r2SCAN with HSE06 band edges run on Sr2ZnWO6 (P21/c), Zn vacancy, in the growth that favours it most (remark: The perfect crystal gains by a distortion that a defect or a carrier set off in another calculation, so it is probably unstable at 0 K, and these numbers are for the undistorted form) finished: E_form at the VBM (q = +1) = 2.35 eV, E_form at the VBM (q = -2) = 5.93 eV
PET-OMat-S+D3(BJ) (machine-learned potential) run on VAsO5 (P4/nmm), on the lattice of VPO5 finished: lowest Γ-point phonon frequency excluding acoustic modes (imaginary reported as negative) = -89.96 cm⁻¹
r2SCAN run on AlScY (P-62m) finished: ρλ along the worst axis = 117 ×10⁻¹⁶ Ω m², current spin polarization = 41 %
r2SCAN run on Ga₈NiZr₂ (P4/mmm) finished: Zr 4d orbital occupancy per atom = 3.3, DOS-weighted average of E − EF over occupied Zr 4d states = -3.03 eV, Ni 3d orbital occupancy per atom = 8.9, DOS-weighted average of E − EF over occupied Ni 3d states = -2.91 eV, Ga 4s orbital occupancy per atom = 1.1, DOS-weighted average of E − EF over occupied Ga 4s states = -7.08 eV
HISS run on HfZrSnSe6, Pt substituting for Zr in a sheet, 1 in 4 finished: calculated max. energy gap near EF = 1.275 eV, calculated E_gap (HOMO-LUMO) = 1.275 eV
r2SCAN run on (101) NiNb₄P surface (P4/mcc), terminated by 2 Nb, with NiP beneath finished: azimuthally averaged tensile surface stress = 2.8 N/m
PBEsol run on Pd5Cu (P4/mmm) finished: DOS near EF (about ±0.2 eV) = 1.773 states/eV per atom
r2SCAN+rVV10 run on Ti (0001) on a ZnO (10−10) substrate finished: interfacial separation = 1.10 angstrom
a hydrogen-like model (on r2SCAN's band mass) run on Ag₃NSeO₃ (R3c), substitutional Ti on the Ag site (remark: a hydrogen-like estimate) finished: donor ionization energy = 0.08 eV, energy separation between the deepest defect level and the nearest band edge = 0.08 eV
r2SCAN run on Tc₃K₂S₆ (C2/c) finished: hole effective mass along b = 0.92 m_e, hole effective mass along c = 1.8 m_e, effective mass of holes normal to the (100) plane = 9.4 m_e
r2SCAN run on Sc2Zr2Ag (I4/mmm) finished: stiffness coefficient c11 = 134 GPa, stiffness coefficient c12 = 39.2 GPa, stiffness coefficient c13 = 67.8 GPa, stiffness coefficient c33 = 108 GPa, stiffness coefficient c44 = 47.5 GPa, stiffness coefficient c66 = 11.6 GPa
PET-OMAD-S (machine-learned potential) run on B₂NP (Pmn2₁) finished: atomic volume = 8.5 A^3/atom
r2SCAN run on Pd₆FeW (P4/mmm) finished: Fermi-level DOS including spin-orbit effects = 0.52 per eV per atom
r2SCAN run on NbCuO₃ (Pnma) finished: me* = 0.60 m_e
r2SCAN run on Ta4CN (C2/m) finished: elongation ratio of the Wulff shape = 1.12, Wulff shape flatness = 1.01, weighted surface energy of the Wulff shape = 2.431 J/m^2, energy of formation of a 5 nm nanocrystal = -0.537 eV atom⁻¹, particle sphericity from the Wulff construction = 0.86
r2SCAN run on GaIrTiMg (F-43m) finished: me* = 1.60 m_e
r2SCAN+SOC run on Cu₃PS₄ (I-42m), n-type carriers (remark: The undoped crystal's own electrons and holes change the coefficient by 10 μV/K or more up to 10¹⁸ per cm³ at 900 K, and the second set's often at heavier doping and lower temperature too. Those values hang on the gap, and on giving electrons and holes the same relaxation time. r2SCAN usually makes a gap too narrow. HSE06 gives these bands a gap of 2.11 eV) finished: S (300 K, doping 1e+18 cm⁻³) = -503 μV K⁻¹, S (300 K, doping 1e+19 cm⁻³) = -308 μV K⁻¹, S (300 K, doping 1e+20 cm⁻³) = -136 μV K⁻¹, S (300 K, doping 1e+21 cm⁻³) = -55 μV K⁻¹
DD-RSH-CAM run on YLa₃O₆ (R-3), H interstitial defect finished: transition level (+/-) above Ev = 4.41 eV, transition level (+/-) below Ec = 2.29 eV
r2SCAN+rVV10 and r2SCAN run on GeAsSe (C2/m) finished: dimensionless Fröhlich hole–phonon coupling constant = 0.198, Eb (hole polaron) = 6.0 meV, h⁺ polaron eff. mass = 0.45 m_e, average ħω_LO = 29 meV
r2SCAN+rVV10 with HSE06 band edges run on BiGaO₃ (100) on Si₂N₂O (110) finished: barrier height for holes going from BiGaO₃ to Si₂N₂O = 0.517 eV, barrier height for electrons going from Si₂N₂O to BiGaO₃ = -3.19 eV
r2SCAN+rVV10 run on ZnPSeS₂ (C2/m) finished: Vzz at the Se nucleus = 43.0 ×10²¹ V/m², Se-site field-gradient asymmetry parameter = 0.10, Vzz at the S nucleus = 17.7 ×10²¹ V/m², S-site field-gradient asymmetry parameter = 0.07, S quadrupolar coupling constant CQ (absolute value) = 29.7 MHz, S NQR frequency ν_NQR (highest line) = 14.9 MHz
PBEsol run on Pt₂YSr (Amm2), on the lattice of CaYPt2 finished: e-ph coupling constant = 0.232, mean free path le of conduction electrons at 300 K = 11.69 nm
r2SCAN run on AgCu₃Sr₂Ge₄ (P-4m2) finished: intensity reflection coefficient at 450 nm = 28 %, intensity reflection coefficient at 550 nm = 62 %, intensity reflection coefficient at 633 nm = 69 %, intensity reflection coefficient at 650 nm = 71 %
r2SCAN run on K₃FeC₆N₆ (P2₁/c) finished: energy above hull (E_hull) = 118 meV per atom, cohesion energy = 5.29 eV atom⁻¹, volumetric mass density = 1.88 g/cc [measured: K3FeC6N6 (phase not stated): density = 1.849 g/cm³ (single crystal)]